formula  space group  functional  onset of direct absorption at 1 per μm [eV]  calculated onset above band gap [eV]  onset of direct absorption at 10 per μm [eV]  direct absorption at 589 nm [per μm]  efficiency of an ideal solar cell 0.5 μm thick by direct absorption [%]
Cu3Ga2(SeO3)6  #14  r²SCAN shifted to the HSE06 gap  3.39  0.03  3.44  0.00  1.6